DFT results

When Br5 Pb2 Rb1 [I4/mcm] is calculated with r2SCAN meta-GGA, the unit cell volume (32 atoms) is 1070 Å³. When As3 Pd4 Sr2 [I4̄m2] is calculated with r2SCAN meta-GGA, the unit cell volume (18 atoms) is 374.7 Å³. When HgTe [F-43m] is calculated with HSE06+D3, the unit cell volume (Z = 4) is 267.8 Å³. When iodine monochloride [P2₁/c] is calculated with DFT (PBEsol), the unit cell volume is 573.4 Å³ and the number of atoms in the cell is 16.